[r2SCAN] NbTaO5 (Pnma, No. 62): cohesive energy with SOC = 6.91 eV per atom
[r2SCAN] Pd8Ir (I4/mmm, No. 139): heat of formation = 0.06 eV per atom
[r²SCAN+rVV10] Ba3O8 (Cmmm, No. 65): heat of formation = -1.74 eV per atom
[HSE06+D3(BJ)] BiSbAlS4Br (Cm, No. 8), -2.4% biaxial strain in the (001) plane, other dimensions held: lowest optical phonon frequency at Γ (imaginary shown as negative) = 62.36 cm-1
[r²SCAN with spin–orbit coupling] Ir2Rh3Mn2 (C2/m, No. 12): magnetic anisotropy constant K = 3.05 MJ/m³, E_MAE = 0.92 meV per magnetic atom
[HSE06] GdBrCl2 (C2/m, No. 12): theoretical E_gap = 5.29 eV
[PET-OMAD-S+D3(BJ) (machine-learned potential)] ZnLi2Br4 (P-42m, No. 111): heat of formation = -1.44 eV per atom
[r2SCAN] AlNi3Sc2 (P63/mmc, No. 194): ρλ along the worst axis = 17.2 ×10⁻¹⁶ Ω m²
[HISS] Ba2CaBiO6 (R-3), (11-20) surface, 6.1 Å film: theoretical E_gap = 0.00 eV
[GW (G₀W₀@r²SCAN)] Ir2Y5O12 (C2/m, No. 12): Z_VBM = 0.68, spectral weight of the quasiparticle peak at the CBM = 0.68
[r²SCAN with HSE06 band edges] SrGeO3 (P-1, No. 2), Cl at the O position, site 2i at 0.42 0.1 0.84: ZPL (h⁺ capture at q = -1) = 3.45 eV, structural relaxation energy after a defect of charge -1 captures a hole = 1.71 eV, mean phonon energy ħω for hole capture at q = -1 = 39 meV, classical barrier height Eb for nonradiative h⁺ capture at q = -1 = 0.44 eV, PL peak position for radiative hole capture by the -1 charge state = 1.74 eV, photoluminescence linewidth at room temperature for recombination of a valence-band hole with the defect in charge state -1 = 0.76 eV
[r2SCAN] Ir7Hf (Fm-3m, No. 225): volume = 14.8 Å³/atom